With r²SCAN+rVV10, we obtain for Nb₃TeBr₇ [P3m1] a unit cell volume of 300.4 Å³ and a number of formula units Z of 1. With GFN1-xTB (tight binding), we obtain for CGeSi₄ [Imm2] a unit cell volume of 217.1 Å³ and a number of atoms in the cell of 12. With r²SCAN+rVV10, we obtain for Li26MgBi9 [P63/mcm] a unit cell volume (Z = 2) of 1514 Å³. Calculations on BiSr₃O₅ [C2/c] with r2SCAN yield a unit cell volume of 1218 Å³, a number of atoms in the cell of 72 and a volume per atom of 16.91 Å³. With SevenNet-0 (machine-learned potential), we obtain for ZnWO4 [P2/c] a unit cell volume of 138.6 Å³ and a number of formula units Z of 2. Calculations on AlAgSiTeSe₃ [P1] with r2SCAN yield a unit cell volume of 184.8 Å³, a number of formula units Z of 1 and a volume per atom of 26.39 Å³. Calculations on Pt₅CoSi₃ [I4̄m2] with HSE06 yield a unit cell volume (18 atoms) of 263.4 Å³. Calculations on Hg₃MgO₄ [Cmmm] with r2SCAN yield a unit cell volume of 213.8 Å³, a number of formula units Z of 2 and a volume per atom of 13.36 Å³. Calculations on Cu2B2O5 [P-1] with r²SCAN+U+rVV10 yield a unit cell volume of 176.9 Å³ and a number of formula units Z of 2. Calculations on AgZnPS3O [P1] with HSE06 yield a unit cell volume of 145.9 Å³, a number of formula units Z of 1 and a volume per atom of 20.84 Å³. With PBE, we obtain for B2 VRu [Pm-3m] a unit cell volume (2 atoms) of 27.12 Å³. Calculations on TlBa₂PCl₂ [P6̄m2] with rev-vdW-DF2 yield a unit cell volume of 211.0 Å³, a number of atoms in the cell of 6 and a volume per atom of 35.17 Å³. With r2SCAN, we obtain for RuHfN [P3m1] a unit cell volume of 40.20 Å³ and a number of atoms in the cell of 3. With LDA, we obtain for LiSrBO3 [P21/c] a unit cell volume (24 atoms) of 264.7 Å³ and a volume per atom of 11.03 Å³. Calculations on GaLaO₂ [Pnma] with r2SCAN yield a unit cell volume (16 atoms) of 266.2 Å³. Calculations on VNiTeS₃ [P2/m] with r²SCAN+rVV10 yield a unit cell volume (Z = 8) of 927.4 Å³ and a volume per atom of 19.32 Å³.